Simulation summary

## TiSb [#198]
r2SCAN results
bare intraband plasma frequency ħω_p: 3.42 eV
energy of the lowest plasmon mode: 17.65 eV
solar-weighted absorptance of an optically thick sample: 49 %
visible transmittance T_vis at a film thickness of 10 nm: 27 %
average interband ε₂ between 800 and 2500 nm: 25

## MgZrPt [#62]
r2SCAN results
bare intraband plasma frequency ħω_p: 3.30 eV
minimum unscreened plasma energy over polarizations: 3.11 eV
energy of the lowest plasmon mode: 14.10 eV
solar-weighted absorptance of an optically thick sample: 45 %
visible transmittance T_vis at a film thickness of 10 nm: 33 %
energy width ΔE of the hyperbolic window: 0.00 eV

## BaCaZn2 [Amm2]
r2SCAN results
bare intraband plasma frequency ħω_p: 3.42 eV
minimum unscreened plasma energy over polarizations: 1.78 eV
energy of the lowest plasmon mode: 9.72 eV
quasi-static Q_LSPR (−ε_1/ε_2) at 633 nm: 0.70
solar-weighted absorptance of an optically thick sample: 38 %
visible transmittance T_vis at a film thickness of 10 nm: 44 %

## Ca₂Cu₃In [#69]
r2SCAN results
bare intraband plasma frequency ħω_p: 5.39 eV
minimum unscreened plasma energy over polarizations: 4.77 eV
energy of the lowest plasmon mode: 11.09 eV
quasi-static Q_LSPR (−ε_1/ε_2) at 633 nm: 1.5
solar-weighted absorptance of an optically thick sample: 28 %
visible transmittance T_vis at a film thickness of 10 nm: 45 %